Calculated properties

* Ca6NpO8 (Fm-3m): r2SCAN+U formation enthalpy -3.29 eV/atom